r2SCAN+rVV10 gives Bi₂Ca₃Rh in Pnma, No. 62 a unit cell volume of 681.6 Å³, a number of formula units Z of 4 and a volume per atom of 28.40 Å³. r2SCAN+D3(BJ) gives Ca₂P in R3̄m, No. 166 a unit cell volume (hexagonal axes) of 307.5 Å³ and a number of atoms in the cell of 9.